First-principles data

## L-SbOF, interstitial H atom (H_i), in the growth that favours it most
r2SCAN+rVV10 with HSE06 band edges results
E_form at the VBM (q = +1): -0.88 eV
E_form at the VBM (q = -1): 4.03 eV

## alpha-BiAsO4, As interstitial (As_i), in the growth that favours it most
r2SCAN with HSE06 band edges results
E_form at the VBM (q = +5): -8.21 eV
E_form at the VBM (q = +4): -5.80 eV
E_form at the VBM (q = +3): -5.06 eV
E_form at the VBM (q = +2): -1.30 eV
E_form at the VBM (q = +1): 0.82 eV
E_form at the VBM (q = 0): 3.83 eV

## SrMg2Sb2 [P-3m1], Mg interstitial (Mg_i), in the growth that favours it most
r2SCAN+rVV10 with HSE06 band edges results
remark: further charges may be stable
E_form at the VBM (q = +2): -0.54 eV
E_form at the VBM (q = +1): 0.29 eV
E_form at the VBM (q = 0): 1.42 eV

## CsErCdTe3 [Cmcm], Cs vacancy, in the growth that favours it most
r2SCAN+rVV10 with HSE06 band edges results
E_form at the VBM (q = 0): 1.16 eV
E_form at the VBM (q = -1): 1.21 eV

## 8H-ZnS [P63mc], interstitial H, in the growth that favours it most
r2SCAN with HSE06 band edges results
E_form at the VBM (q = +1): 0.41 eV
E_form at the VBM (q = 0): 2.99 eV
E_form at the VBM (q = -1): 4.72 eV

## CdZn2S3 [Cc], interstitial H atom (H_i), in the growth that favours it most
r2SCAN with HSE06 band edges results
E_form at the VBM (q = +1): 0.31 eV
E_form at the VBM (q = 0): 2.91 eV
E_form at the VBM (q = -1): 4.36 eV

## Rb2CuTaSe4 [Fddd], Ba atom occupying a Rb lattice site (Ba_Rb), in the growth that favours it most
r2SCAN+rVV10 with HSE06 band edges results
remark: further charges may be stable
E_form at the VBM (q = +1): -0.84 eV

## monoclinic ZrO2, S atom occupying an O lattice site (S_O), site 4e at 0.43 0.17 0.66, in the growth that favours it most
r2SCAN with HSE06 band edges results
remark: further charges may be stable
E_form at the VBM (q = -2): 12.41 eV

## BaAl4O7 [Pmn21], N atom occupying an O lattice site (N_O), site 4b at 0.22 0.86 0.33, in the growth that favours it most
r2SCAN with HSE06 band edges results
E_form at the VBM (q = +3): -1.65 eV
E_form at the VBM (q = +2): -0.48 eV
E_form at the VBM (q = 0): 2.25 eV
E_form at the VBM (q = -1): 4.74 eV

## MgSiAsP [I212121], vacant Mg site (Va_Mg), in the growth that favours it most
r2SCAN with HSE06 band edges results
remark: further charges may be stable
E_form at the VBM (q = +2): 2.18 eV
E_form at the VBM (q = +1): 2.35 eV
E_form at the VBM (q = 0): 2.76 eV
E_form at the VBM (q = -1): 3.39 eV
E_form at the VBM (q = -2): 4.09 eV

## ordered Ga1.5Al0.5O3 [P-1], interstitial H atom (H_i), in the growth that favours it most
r2SCAN with HSE06 band edges results
E_form at the VBM (q = +1): -1.83 eV
E_form at the VBM (q = -1): 6.47 eV

## ZnC6H2O4N2·2H2O [P-1], H vacancy, site 2i at 0.2 0.75 0.64, in equilibrium with the phases into which the crystal would decompose
r2SCAN+rVV10 with HSE06 band edges results
remark: further charges may be stable
E_form at the VBM (q = +1): 1.25 eV
E_form at the VBM (q = 0): 2.08 eV
E_form at the VBM (q = -1): 5.63 eV

## CuAsO4 [C2/m], interstitial H atom (H_i), in equilibrium with the phases into which the crystal would decompose
r2SCAN+rVV10 with HSE06 band edges results
E_form at the VBM (q = +1): -1.36 eV
E_form at the VBM (q = 0): 0.13 eV

## 2H-SiC, P atom occupying a Si lattice site (P_Si), in the growth that favours it most
r2SCAN with HSE06 band edges results
remark: further charges may be stable
E_form at the VBM (q = +1): -1.27 eV
E_form at the VBM (q = 0): 1.85 eV

## CuTiPSe5 [P-1], Se interstitial (Se_i), in the growth that favours it most
r2SCAN+rVV10 with HSE06 band edges results
E_form at the VBM (q = +2): 0.72 eV
E_form at the VBM (q = +1): 0.98 eV
E_form at the VBM (q = 0): 1.35 eV

## BiInS3 [Pnma], Bi interstitial (Bi_i), in the growth that favours it most
r2SCAN+rVV10 with HSE06 band edges results
remark: further charges may be stable; From another starting structure this defect rearranged the whole cell, so a lower form exists, its energies are upper limits, and its levels may be wrong
E_form at the VBM (q = +3): -2.61 eV
E_form at the VBM (q = +1): 0.48 eV

## wurtzite GaSb [P63mc], Pm atom occupying a Ga lattice site (Pm_Ga), in the growth that favours it most
r2SCAN+rVV10 with HSE06 band edges results
E_form at the VBM (q = 0): 2.21 eV
E_form at the VBM (q = -1): 3.44 eV

## ZnAl2Se4 [I-4], Sm on Zn's site, in the growth that favours it most
r2SCAN with HSE06 band edges results
E_form at the VBM (q = +1): -0.47 eV
E_form at the VBM (q = -1): 5.50 eV
E_form at the VBM (q = -2): 9.39 eV
E_form at the VBM (q = -3): 12.89 eV

## CuScSb2S5 [Cmc21], Mg atom occupying a Cu lattice site (Mg_Cu), in the growth that favours it most
r2SCAN+rVV10 with HSE06 band edges results
E_form at the VBM (q = +1): 0.04 eV
E_form at the VBM (q = -1): 2.91 eV

## CdZnTe2 [P-4m2], Cd on Zn's site, in the growth that favours it most
r2SCAN+rVV10 with HSE06 band edges results
E_form at the VBM (q = 0): -0.01 eV

## ordered In0.125Ga0.875As [F-43m], interstitial H atom (H_i), in the growth that favours it most
r2SCAN with HSE06 band edges results
E_form at the VBM (q = +1): 1.42 eV
E_form at the VBM (q = -1): 2.94 eV

## Li2In2SiSe6 [Cc], In on Li's site, site 4a at 0.21 0.3 0.67, in the growth that favours it most
r2SCAN+rVV10 with HSE06 band edges results
remark: further charges may be stable
E_form at the VBM (q = +2): -1.84 eV
E_form at the VBM (q = +1): -0.35 eV
E_form at the VBM (q = 0): 1.29 eV

## Na2CaZrSi2O7F2 [P21/c], O vacancy, site 4e at 0.13 0.52 0.23, in the growth that favours it most
r2SCAN with HSE06 band edges results
remark: further charges may be stable
E_form at the VBM (q = +2): -6.27 eV
E_form at the VBM (q = +1): -2.12 eV
E_form at the VBM (q = 0): 1.12 eV

## Th2O(PO4)2 [Cmce], F atom occupying an O lattice site (F_O), site 4a at 0 0 0, in the growth that favours it most
r2SCAN with HSE06 band edges results
remark: further charges may be stable
E_form at the VBM (q = +1): -3.66 eV
E_form at the VBM (q = 0): 2.02 eV

## CuIn3P2Te2 [P-4m2], F on Te's site, in the growth that favours it most
r2SCAN+rVV10 with HSE06 band edges results
E_form at the VBM (q = +1): 0.96 eV
E_form at the VBM (q = -1): 2.25 eV
E_form at the VBM (q = -2): 3.96 eV

## Ag2CdSnSe3S [Cm], In atom occupying a Cd lattice site (In_Cd), in the growth that favours it most
r2SCAN+rVV10 with HSE06 band edges results
E_form at the VBM (q = +1): -0.10 eV
E_form at the VBM (q = 0): 0.71 eV

## ordered CuAlTe1.5S0.5 [C2], Cu-on-Al antisite defect (Cu_Al), in the growth that favours it most
r2SCAN+rVV10 with HSE06 band edges results
remark: further charges may be stable
E_form at the VBM (q = -1): 1.27 eV
E_form at the VBM (q = -2): 2.42 eV